DFT results

BaRhF$_{5}$ (space group P2$_{1}$2$_{1}$2$_{1}$) was studied in r2SCAN shifted to the HSE06 gap, where its direct-transition absorption onset at α = 1 × 10⁴ cm⁻¹ equals 4.16 eV, its calculated absorption edge offset above E$_{g}$ equals 0.08 eV, its direct-transition absorption onset at α = 10 × 10⁴ cm⁻¹ equals 4.42 eV, its direct absorption coefficient at 589 nm equals 0.00 per μm and its ideal solar conversion efficiency of a 0.5 micron thick PV cell without phonon-assisted absorption equals 0.0 %.
Within r2SCAN+rVV10 shifted to the HSE06 gap, LiMgPSe4 (space group I-4) is found to have a direct-transition absorption onset at α = 1 × 10⁴ cm⁻¹ of 3.21 eV, a calculated absorption edge offset above E$_{g}$ of 0.54 eV, a direct-transition absorption onset at α = 10 × 10⁴ cm⁻¹ of 3.92 eV, a direct absorption coefficient at 589 nm of 0.00 per μm and an ideal solar conversion efficiency of a 0.5 micron thick PV cell without phonon-assisted absorption of 2.5 %.
Within r2SCAN+rVV10 shifted to the HSE06 gap, arsenic triiodide (AsI$_{3}$) (space group R$\bar{3}$) is found to have a direct-transition absorption onset at α = 1 × 10⁴ cm⁻¹ of 2.88 eV, a calculated absorption edge offset above E$_{g}$ of 0.06 eV, a direct-transition absorption onset at α = 10 × 10⁴ cm⁻¹ of 2.92 eV, a direct absorption coefficient at 589 nm of 0.00 per μm and an ideal solar conversion efficiency of a 0.5 micron thick PV cell without phonon-assisted absorption of 5.9 %.
Rb$_{4}$BeO$_{3}$ (space group P$\bar{1}$) was studied in r2SCAN shifted to the HSE06 gap, where its direct-transition absorption onset at α = 1 × 10⁴ cm⁻¹ equals 3.59 eV, its calculated absorption edge offset above E$_{g}$ equals 0.45 eV, its direct-transition absorption onset at α = 10 × 10⁴ cm⁻¹ equals 5.09 eV, its direct absorption coefficient at 589 nm equals 0.00 per μm and its ideal solar conversion efficiency of a 0.5 micron thick PV cell without phonon-assisted absorption equals 0.9 %.
devitrite (Na$_{2}$Ca$_{3}$Si$_{6}$O$_{16}$) was studied in r2SCAN shifted to the HSE06 gap, where its direct-transition absorption onset at α = 1 × 10⁴ cm⁻¹ equals 6.82 eV, its calculated absorption edge offset above E$_{g}$ equals 0.74 eV, its direct-transition absorption onset at α = 10 × 10⁴ cm⁻¹ equals 8.07 eV, its direct absorption coefficient at 589 nm equals 0.00 per μm and its ideal solar conversion efficiency of a 0.5 micron thick PV cell without phonon-assisted absorption equals 0.0 %.
Zn(IO3)(OH) (space group Cc) was studied in r2SCAN+rVV10 shifted to the HSE06 gap, where its direct-transition absorption onset at α = 1 × 10⁴ cm⁻¹ equals 5.22 eV, its calculated absorption edge offset above E$_{g}$ equals 0.25 eV, its direct-transition absorption onset at α = 10 × 10⁴ cm⁻¹ equals 5.36 eV, its direct absorption coefficient at 589 nm equals 0.00 per μm and its ideal solar conversion efficiency of a 0.5 micron thick PV cell without phonon-assisted absorption equals 0.0 %.
Within r2SCAN+U shifted to the HSE06 gap, chromium arsenate (CrAsO$_{4}$) (space group Cmmm) is found to have a direct-transition absorption onset at α = 1 × 10⁴ cm⁻¹ of 4.11 eV, a calculated absorption edge offset above E$_{g}$ of 1.02 eV, a direct-transition absorption onset at α = 10 × 10⁴ cm⁻¹ of 4.79 eV, a direct absorption coefficient at 589 nm of 0.00 per μm and an ideal solar conversion efficiency of a 0.5 micron thick PV cell without phonon-assisted absorption of 0.2 %.
Br$_{6}$ThTl$_{2}$ (space group P2$_{1}$/c) was studied in r2SCAN+rVV10 shifted to the HSE06 gap, where its direct-transition absorption onset at α = 1 × 10⁴ cm⁻¹ equals 4.69 eV, its calculated absorption edge offset above E$_{g}$ equals 0.18 eV, its direct-transition absorption onset at α = 10 × 10⁴ cm⁻¹ equals 4.97 eV, its direct absorption coefficient at 589 nm equals 0.00 per μm and its ideal solar conversion efficiency of a 0.5 micron thick PV cell without phonon-assisted absorption equals 0.0 %.
Within r2SCAN+rVV10 shifted to the HSE06 gap, K2IBr (space group R-3m) is found to have a direct-transition absorption onset at α = 1 × 10⁴ cm⁻¹ of 4.98 eV, a calculated absorption edge offset above E$_{g}$ of 0.06 eV, a direct-transition absorption onset at α = 10 × 10⁴ cm⁻¹ of 6.18 eV, a direct absorption coefficient at 589 nm of 0.00 per μm and an ideal solar conversion efficiency of a 0.5 micron thick PV cell without phonon-assisted absorption of 0.0 %.
C$_{6}$H$_{12}$BNO$_{6}$ (space group C222$_{1}$) was studied in r2SCAN+rVV10 shifted to the HSE06 gap, where its direct-transition absorption onset at α = 1 × 10⁴ cm⁻¹ equals 6.68 eV, its calculated absorption edge offset above E$_{g}$ equals 0.04 eV, its direct-transition absorption onset at α = 10 × 10⁴ cm⁻¹ equals 7.29 eV, its direct absorption coefficient at 589 nm equals 0.00 per μm and its ideal solar conversion efficiency of a 0.5 micron thick PV cell without phonon-assisted absorption equals 0.0 %.
Within r2SCAN shifted to the HSE06 gap, SrHgO$_{2}$ (space group R$\bar{3}$m) is found to have a direct-transition absorption onset at α = 1 × 10⁴ cm⁻¹ of 4.38 eV, a calculated absorption edge offset above E$_{g}$ of 0.40 eV, a direct-transition absorption onset at α = 10 × 10⁴ cm⁻¹ of 4.57 eV, a direct absorption coefficient at 589 nm of 0.00 per μm and an ideal solar conversion efficiency of a 0.5 micron thick PV cell without phonon-assisted absorption of 0.0 %.
Li6OCl4 (space group R-3c) was studied in r2SCAN shifted to the HSE06 gap, where its direct-transition absorption onset at α = 1 × 10⁴ cm⁻¹ equals 6.64 eV, its calculated absorption edge offset above E$_{g}$ equals 0.88 eV, its direct-transition absorption onset at α = 10 × 10⁴ cm⁻¹ equals 7.55 eV, its direct absorption coefficient at 589 nm equals 0.00 per μm and its ideal solar conversion efficiency of a 0.5 micron thick PV cell without phonon-assisted absorption equals 0.0 %.